Calculated properties

[DFT-r2SCAN] K3PaU2O9 (P-3m1): cell volume V (Z = 1) = 242.1 Å³
[r²SCAN+U+rVV10] orthorhombic manganese(II) chloride (Pnma): cell volume V = 271.3 Å³, number of formula units Z = 4, volume per atom = 22.61 Å³
[r²SCAN+rVV10] trigonal Mg3ZnTe4 (magnesium zinc telluride) (P3m1): cell volume V = 216.6 Å³, number of atoms in the cell = 8
[DFT-PBEsol] monoclinic Ag2Ta8O21 (silver tantalum oxide) (C2/m): cell volume V = 696.3 Å³, number of formula units Z = 2
[N12] monoclinic AuAg4Sb (gold silver antimonide) (P2/m): cell volume V (Z = 1) = 109.2 Å³
[DFT-PBEsol] rhombohedral V-W compound V7W6 (R-3m): cell volume V (hexagonal axes, 39 atoms) = 555.9 Å³, volume per atom = 14.25 Å³
[PET-OMAD-S (machine-learned potential)] rhombohedral Sn4P5N3 (R3): cell volume V (hexagonal axes) = 607.2 Å³, number of atoms in the cell = 36, volume per atom = 16.87 Å³
[r²SCAN+U] orthorhombic Cu2CoTeO6 (I2_12_12_1): cell volume V = 879.2 Å³, number of formula units Z = 8, volume per atom = 10.99 Å³
[DFT-r2SCAN] cubic Hf-Ti-Co-Sn compound Hf2Ti3Co8Sn3 (Pm-3m): cell volume V (Z = 1) = 230.6 Å³
[DFT-r2SCAN] rhombohedral Sc-Ti-Mn compound ScTi4Mn2 (R-3m): cell volume V (hexagonal axes, 21 atoms) = 362.0 Å³, volume per atom = 17.24 Å³
[DFT-PBEsol] trigonal Ni-Pt compound NiPt (P3m1): cell volume V = 78.25 Å³, number of formula units Z = 3, volume per atom = 13.04 Å³
[SevenNet-0 (machine-learned potential)] NbCrPt14 (P-1): cell volume V = 250.4 Å³, number of formula units Z = 1